Simulation summary

PET-OMat-S (machine-learned potential) predicts that BaGa₂Ge₂ [I4/mmm] has a lowest optical-branch frequency at the BZ center (negative for an imaginary mode) of 69.04 cm^-1.
r²SCAN gives ZrCrNi₄ [F4̄3m] a shear modulus of 92.7 GPa, a Young's modulus of elasticity of 238 GPa, a Poisson's ratio of 0.28, a crystal density of 8.15 g/cm^3, a bulk modulus (K) of 181 GPa and an A^U of 0.07.
r2SCAN with HSE06's shift predicts that amorphous Si65B21Mg14 oxide (remark: a learned potential made the glass) has a calculated optical band gap E_g from the Tauc plot of 7.092 eV and an index of refraction at 633 nm of 1.486.
HSE predicts that Bi₂OTe₂ [P4/nmm] has a calculated minimum vertical gap between the valence and conduction bands of 1.08 eV and a calculated E_g (with SOC) of 0.38 eV.
LDA predicts that a neutral vacancy on the Sc sublattice in ScZn₂ [P6/mmm] (36-atom cell, Sc-rich) has an E_form of 2.80 eV.
r²SCAN gives Ag₂HgSnSe₂Te₂ [Fmm2] a ΔH_f of -0.23 eV per atom.
r2SCAN+rVV10 with HSE06 band edges predicts that O replacing N in C₁₀H₈N₆Se₂Zn [Cmce] (site 8f at 0 0.1 0.86, in equilibrium with the phases into which the crystal would decompose) has an energy of defect formation with the Fermi level at the gap centre of 1.33 eV.
r2SCAN+rVV10 gives hexagonal yttrium manganite [P6₃cm] a ΔH_f of -3.09 eV per atom.
r2SCAN+U and HSE06 gives manganese chromate [Cmcm] an ion-clamped dielectric constant of 5.13, a phonon contribution to the static permittivity of 4.27, an index of refraction of 2.26, a Δn of 0.275, a below-bandgap Fresnel reflectance of 0.150 and an electronic dipole polarizability of 10.5 Å³ per formula unit.
r2SCAN+rVV10 gives CuZnSn₂As₄ [I4̄] a Zn NQCC (absolute value) of 1.09 MHz, a max. NQR freq. (Zn) of 0.327 MHz, an EFG tensor eigenvalue V_zz for As of -14.9 ×10²¹ V/m², a (V_xx − V_yy)/V_zz at the As site of 0.56, an As NQCC (absolute value) of 112 MHz and a max. NQR freq. (As) of 59.0 MHz.
r²SCAN gives CaCu₄Zn₄ [I4/m] a per-atom electron population of the occupied Cu(3d) states of 9.8, a centroid of the occupied Cu 3d PDOS (E_F = 0) of -3.23 eV, a per-atom electron population of the occupied Zn(3d) states of 10 and a centroid of the occupied Zn 3d PDOS (E_F = 0) of -7.49 eV.
r²SCAN predicts that Mg₃In [I4/mmm] has an EFG tensor eigenvalue V_zz for In of 3.51 ×10²¹ V/m², a (V_xx − V_yy)/V_zz at the In site of 0.00, an In NQCC (absolute value) of 65.5 MHz and a max. NQR freq. (In) of 10.9 MHz.